Simulation summary

Bi17GdSb6Se36 (Pm) | r2SCAN+rVV10 (remark: the magnetic order is undecided) | total spin moment 7.00 μB per formula unit
CuMg2O3 (Immm) | GGA-PBE (remark: other calculations of this phase find no net moment) | magnetic moment 0.97 μB/formula unit
Fe4MnV5 (P4/mmm) | GGA-PBEsol (remark: another spin order may be lower) | net moment 2.93 μB per formula unit
MoBa2N2 (C2/m) | r²SCAN | total spin moment 0.00 μB/formula unit
PbRb2Cl2F2 (Pnma) | r2SCAN+rVV10 | net moment per formula unit 0.00 μB
Ta2HfO7 (Pnma) | r²SCAN | net magnetic moment per formula unit 0.00 μB
NiS2O7 (P21/c) | r2SCAN+U | magnetic moment 0.00 μB per formula unit
BiAuK2 (P63/mmc) | r2SCAN+rVV10 | magnetic moment 0.00 μB/formula unit
ZrTi3Al4 (P4/mmm) | r²SCAN (remark: the magnetic order is undecided) | net magnetic moment per formula unit 0.00 μB
Bi2PdZr6 (P-62m) | r²SCAN | total magnetic moment 0.00 μB per formula unit
Si2C2O3F6 (P321) | r2SCAN+rVV10 | net magnetic moment per formula unit 0.00 μB
Co3NiCu3Ag (P-6m2) | LAK (remark: another spin order may be lower) | total magnetic moment 6.23 μB per formula unit
TiRbSSe (Pmm2) | GGA-PBE (remark: another spin order may be lower) | magnetic moment 1.00 μB per formula unit
Pd2Pt2Ru3Mn (Pmmm) | LAK (remark: not the ground state; doubtful) | net moment 0.70 μB per formula unit
IrEu2CaO6 (P21/c) | r²SCAN | magnetic moment 11.0 μB/formula unit
NiRhBa2 (R3m) | HISS | magnetic moment 1.15 μB per formula unit
NiAgRbF6 (F-43m) | r2SCAN+U | total spin moment per formula unit 0.00 μB
PbMn3 (P4mm) | DFT-LDA | net magnetic moment per formula unit 0.00 μB
BeZnTe2 (Pna21) | HSE | total spin moment 0.00 μB/formula unit
Pd3Li10Si2 (Cm) | r2SCAN+rVV10 | magnetic moment 0.00 μB/formula unit
TiCrY2O6 (P21/c) | r2SCAN+U | total spin moment 0.00 μB/formula unit
V2U2CuKO12 (Pc) | r²SCAN | magnetic moment 0.00 μB per formula unit
Mg21Ca6Si2 (R3m) | r²SCAN | net magnetic moment 0.00 μB per formula unit
Al2ScC2 (P-3m1) | GGA-PBEsol | total magnetic moment 0.00 μB/formula unit